Compound; Space group; Method; Total magnetic moment per atom [μB per atom]
Y3VFe8; R3m; r²SCAN; 1.15
Na2Ce2USe6; C2/m; r2SCAN+rVV10; 0.18